Computed values

ErNiAl (P-62m)
functional: DFT (r2SCAN)
mean imaginary dielectric constant ε₂ due to interband transitions at wavelengths of 800 to 2500 nm: 31

PtSr₂As₃ (Fmmm, #69)
functional: r2SCAN+rVV10
mean imaginary dielectric constant ε₂ due to interband transitions at wavelengths of 800 to 2500 nm: 13

YHfSn (P4/nmm)
functional: DFT (r2SCAN)
mean imaginary dielectric constant ε₂ due to interband transitions at wavelengths of 800 to 2500 nm: 22

Sr2Ga2Si (C2/m)
functional: DFT (r2SCAN)
mean imaginary dielectric constant ε₂ due to interband transitions at wavelengths of 800 to 2500 nm: 17

Ir₃Tb₂Ge₅ (Ibam, #72)
functional: DFT (r2SCAN)
mean imaginary dielectric constant ε₂ due to interband transitions at wavelengths of 800 to 2500 nm: 27

Pb₅Sc₆ (Ibam, #72)
functional: DFT (r2SCAN)
mean imaginary dielectric constant ε₂ due to interband transitions at wavelengths of 800 to 2500 nm: 31

RuMnTaTi (P4mm, #99)
functional: DFT (r2SCAN)
mean imaginary dielectric constant ε₂ due to interband transitions at wavelengths of 800 to 2500 nm: 19

NiAu4Zn3 (P4/mmm)
functional: DFT (r2SCAN)
mean imaginary dielectric constant ε₂ due to interband transitions at wavelengths of 800 to 2500 nm: 37

InCuRu₂Sc₄ (R-3m, #166)
functional: DFT (r2SCAN)
mean imaginary dielectric constant ε₂ due to interband transitions at wavelengths of 800 to 2500 nm: 30

ScZnSn (P63/mmc)
functional: DFT (r2SCAN)
mean imaginary dielectric constant ε₂ due to interband transitions at wavelengths of 800 to 2500 nm: 26

InTcPa (C2/m, #12)
functional: DFT (r2SCAN)
mean imaginary dielectric constant ε₂ due to interband transitions at wavelengths of 800 to 2500 nm: 35

PtMoTi₃ (Cmcm, #63)
functional: DFT (r2SCAN)
mean imaginary dielectric constant ε₂ due to interband transitions at wavelengths of 800 to 2500 nm: 49